Simulation summary

Task: estimate the r²SCAN with spin–orbit coupling result for holes in TlH2PO4 (P21/c).
Answer: S at carrier concentration 1e+18 cm⁻³ and T = 900 K 785 μV/K, S at carrier concentration 1e+19 cm⁻³ and T = 900 K 587 μV/K, S at carrier concentration 1e+20 cm⁻³ and T = 900 K 389 μV/K and S at carrier concentration 1e+21 cm⁻³ and T = 900 K 196 μV/K

Task: estimate the r²SCAN with spin–orbit coupling result for holes in CsMgH3 (R-3m).
Answer: S at carrier concentration 1e+18 cm⁻³ and T = 900 K 768 μV/K, S at carrier concentration 1e+19 cm⁻³ and T = 900 K 570 μV/K, S at carrier concentration 1e+20 cm⁻³ and T = 900 K 371 μV/K and S at carrier concentration 1e+21 cm⁻³ and T = 900 K 176 μV/K

Task: estimate the HSE06 with spin–orbit coupling result for electrons in BaMg3TiN4 (Cm).
Answer: S at carrier concentration 1e+18 cm⁻³ and T = 900 K -774 μV/K, S at carrier concentration 1e+19 cm⁻³ and T = 900 K -576 μV/K, S at carrier concentration 1e+20 cm⁻³ and T = 900 K -379 μV/K and S at carrier concentration 1e+21 cm⁻³ and T = 900 K -190 μV/K

Q: What does HSE06 with spin–orbit coupling give for electrons in monoclinic Y$_4$Te$_3$Se$_4$ (C2/m)?
A: The S at carrier concentration 1e+18 cm⁻³ and T = 900 K is -727 μV/K, the S at carrier concentration 1e+19 cm⁻³ and T = 900 K is -529 μV/K, the S at carrier concentration 1e+20 cm⁻³ and T = 900 K is -331 μV/K and the S at carrier concentration 1e+21 cm⁻³ and T = 900 K is -134 μV/K.